* ordered La₂Se₁.₅S₁.₅ [Pmc2₁]: DFT-LDA volume 25.3 Å³ per atom
* MnSiN₂ [I4̄2d], temperature: 300: r2SCAN meta-GGA share of the heat-carrying phonons' scattering that is by four-phonon collisions at 300 K by the Boltzmann equation in r2SCAN 5.0 %, free path beyond which half of the heat is carried at 300 K by the Boltzmann equation in r2SCAN 397.0 nm